Calculated properties

[HSE] GeAs2Se4 (R-3m, no. 166): calculated band gap energy E_g of the free-standing monolayer = 1.00 eV
[HSE] Cd(H2PO3)2·H2O (P-1, no. 2): calculated band gap energy E_g of the free-standing monolayer = 6.52 eV
[HSE] NbF4 (I4/mmm): calculated band gap energy E_g of the free-standing monolayer = 2.91 eV
[HSE] MnGe3I8 (R-3m): calculated band gap energy E_g of the free-standing monolayer = 2.99 eV
[r2SCAN+rVV10] NbMoS4 (Pm): calculated band gap energy E_g of the free-standing monolayer = 0.22 eV, calculated E_g,dir (monolayer) = 0.36 eV
[HSE] Tl2Te2O5 (P21/c, no. 14): calculated band gap energy E_g of the free-standing monolayer = 4.28 eV
[HSE] C4H6DyFO6 (C2/m, no. 12) (remark: 4f levels left out): calculated band gap energy E_g of the free-standing monolayer = 6.59 eV
[r2SCAN+U+rVV10] HgMn3Cl8 (R-3m, no. 166): calculated band gap energy E_g of the free-standing monolayer = 2.60 eV, calculated single-layer minimum direct E_g (same spin channel) = 2.80 eV, calculated SOC-included band gap E_g of the monolayer = 2.60 eV
[HSE] C14H20Co3N22O10 (P-1, no. 2): calculated band gap energy E_g of the free-standing monolayer = 3.80 eV
[HSE] C4H4CdCl2N6 (C2/c, no. 15): calculated band gap energy E_g of the free-standing monolayer = 5.51 eV
[r2SCAN+rVV10] In2ZrNb2S6 (R32): calculated band gap energy E_g of the free-standing monolayer = 0.00 eV
[r2SCAN+rVV10] cadmium hydroxide chloride (P63mc, no. 186): calculated band gap energy E_g of the free-standing monolayer = 2.97 eV
[HSE] C7H6CoN4 (C2/c, no. 15): calculated band gap energy E_g of the free-standing monolayer = 4.32 eV
[HSE] Sn2TeSe3 (Pm, no. 6): calculated band gap energy E_g of the free-standing monolayer = 0.56 eV
[r2SCAN+rVV10] TaV2S6 (P-1, no. 2): calculated band gap energy E_g of the free-standing monolayer = 0.00 eV
[r2SCAN+rVV10] Ba2MgGa (R3m, no. 160): calculated band gap energy E_g of the free-standing monolayer = 0.00 eV
[HSE] GaPSe4 (P21/c, no. 14): calculated band gap energy E_g of the free-standing monolayer = 2.50 eV
[HSE] AgInP2Se6 (P-31c, no. 163): calculated band gap energy E_g of the free-standing monolayer = 1.87 eV
[HSE] rhenium ditelluride (P-1, no. 2): calculated band gap energy E_g of the free-standing monolayer = 1.50 eV
[r2SCAN+rVV10] Ir2S2BrCl (Pmm2, no. 25): calculated band gap energy E_g of the free-standing monolayer = 0.51 eV, calculated E_g,dir (monolayer) = 0.55 eV, calculated SOC-included band gap E_g of the monolayer = 0.61 eV
[HSE] antimony(III) sulfide (R-3m, no. 166): calculated band gap energy E_g of the free-standing monolayer = 1.22 eV